Computed values

At the DD-r2SCANH with spin-orbit coupling level, Ag3AsSe3 (space group R3c) shows a DD-r2SCANH minimum direct gap minus fundamental gap of 0.45 eV.

At the DD-r2SCANH with spin-orbit coupling level, CsCuGeS4 (space group P42/mnm) shows a DD-r2SCANH minimum direct gap minus fundamental gap of 0.00 eV.